Q: What does HSE06 give for ordered Mg₀.₅Cd₀.₅O (space group R3̄m, no. 166)?
A: The volume is 11.2 Å³/atom.

Task: estimate the r2SCAN+U+rVV10 result for Cu₂AuBr₈ (space group C2/m, no. 12).
Answer: volume 30.0 Å³/atom

Task: estimate the LDA result for YNiCu (space group Pmma, no. 51) (-1% (100) biaxial strain).
Answer: volume 16.5 Å³/atom

Q: What does r2SCAN+rVV10 give for Na₃CmI₆ (space group C2, no. 5)?
A: The volume is 38.0 Å³/atom.

Q: What does r²SCAN give for V₁₆SiC₄ (space group C2/m, no. 12)?
A: The volume is 11.5 Å³/atom.

Q: What does r²SCAN give for PtNiCuAl3 (space group P4mm)?
A: The volume is 13.0 Å³/atom.

Task: estimate the r²SCAN result for K2CAs2 (space group C2/m).
Answer: volume 31.4 Å³/atom

Q: What does r2SCAN+U give for Co₂Sc₂O₃Se₂ (space group Immm, no. 71)?
A: The volume is 15.8 Å³/atom.

Task: estimate the r²SCAN result for Bi₃W₂SbO₁₂ (space group P1, no. 1).
Answer: volume 13.9 Å³/atom

Task: estimate the SevenNet-0+D3(BJ) (machine-learned potential) result for CaHOF (space group R3m, no. 160).
Answer: volume 13.5 Å³/atom

Q: What does r²SCAN give for Al₂Ga₂N₂PAs (space group Amm2, no. 38) (m/n superlattice, m = 1, n = 1)?
A: The volume is 15.6 Å³/atom.

Q: What does SevenNet-0 (machine-learned potential) give for ZnHgIn2F10 (space group P-1)?
A: The volume is 15.7 Å³/atom.

Task: estimate the GGA-PBEsol result for ordered Cu₃Si₀.₅Ge₀.₅ (space group Pmm2, no. 25) (uniaxial [100] strain of -1%).
Answer: volume 12.0 Å³/atom

Q: What does GGA-PBEsol give for CoPd2Zn (space group P4mm) (-0.75% biaxial strain in the (001) plane)?
A: The volume is 13.1 Å³/atom.

Q: What does r2SCAN+U give for Sr₃Ti₂VO₉ (space group C2/m, no. 12)?
A: The volume is 11.8 Å³/atom.

Task: estimate the r2SCAN+rVV10 result for Sr₃RhBi (space group C2/m, no. 12).
Answer: volume 35.5 Å³/atom

Q: What does PET-OMat-S+D3(BJ) (machine-learned potential) give for AlGeO₃ (space group P3̄1m, no. 162)?
A: The volume is 11.8 Å³/atom.

Q: What does LDA give for Hf₃VC₄ (space group Pm3̄m, no. 221)?
A: The volume is 11.2 Å³/atom.

Task: estimate the r²SCAN result for LiAg3Te2 (space group C2/m).
Answer: volume 24.5 Å³/atom

Task: estimate the GGA-PBEsol result for MgWRh₂ (space group P4/mmm, no. 123).
Answer: volume 14.6 Å³/atom

Task: estimate the r²SCAN result for SrPd₂In₅ (space group Immm, no. 71).
Answer: volume 23.6 Å³/atom

Q: What does r²SCAN give for LaBS3 (space group C2/m)?
A: The volume is 19.7 Å³/atom.

Task: estimate the r²SCAN result for Th2NbB6C3 (space group P6/mmm).
Answer: volume 11.0 Å³/atom

Q: What does GGA-PBEsol give for Ti₄WV₃C₄ (space group R3m, no. 160)?
A: The volume is 11.9 Å³/atom.

Q: What does r2SCAN+rVV10 give for Li2CeCuCl8 (space group P-1)?
A: The volume is 22.8 Å³/atom.

Task: estimate the GGA-PBEsol result for AlIn₃AsSb₃ (space group Cm, no. 8).
Answer: volume 31.5 Å³/atom

Q: What does GGA-PBEsol give for Ba₂GaTe₄ (space group P2₁/m, no. 11)?
A: The volume is 35.4 Å³/atom.

Task: estimate the optB88-vdW result for RbGeSbBr₆ (space group P312, no. 149) (uniaxial [0001] strain of +1%) (remark: doubtful: it relaxed to a cell whose proportions differ from the given one's by over 8%).
Answer: volume 37.6 Å³/atom

Task: estimate the r2SCAN+U result for BaLa2MnO6 (space group P21).
Answer: volume 14.5 Å³/atom

Q: What does PET-OMat-S (machine-learned potential) give for TiCuAl2 (space group P4mm)?
A: The volume is 15.0 Å³/atom.

Q: What does r²SCAN give for YbNi₂As₂ (space group I4/mmm, no. 139)?
A: The volume is 15.9 Å³/atom.

Task: estimate the r²SCAN result for a random alloy of In2Si1.5Ge0.5O7 (space group C2/m).
Answer: volume 12.2 Å³/atom